First-principles data

Li2PdO2 [Immm], Pd vacancy
functional: r2SCAN with HSE06 band edges
remark: further charges may be stable
transition level above valence band (0/-1): 0.93 eV
transition level below conduction band (0/-1): 2.27 eV
transition level above valence band (-1/-2): 1.92 eV
transition level below conduction band (-1/-2): 1.28 eV

K2PdAs2Se6 [P-3]
functional: r2SCAN+rVV10
formation energy: -0.58 eV/atom

Mn5Ga2B2(100) surface [Cmce], Ga-terminated, with 2 Mn beneath
functional: r²SCAN
surface energy: 1.81 J/m2

AgGa5Te8 [C2]
functional: HSE06 with spin–orbit coupling
undoped conductivity over relaxation time (best conducting, 300 K): 2e-05 ×10¹⁸ per Ω m s
undoped conductivity over relaxation time (best conducting, 600 K): 0.014 ×10¹⁸ per Ω m s
undoped conductivity over relaxation time (best conducting, 900 K): 0.17 ×10¹⁸ per Ω m s
undoped conductivity over relaxation time (second, 300 K): 1.4e-05 ×10¹⁸ per Ω m s
undoped conductivity over relaxation time (second, 600 K): 0.010 ×10¹⁸ per Ω m s
undoped conductivity over relaxation time (second, 900 K): 0.13 ×10¹⁸ per Ω m s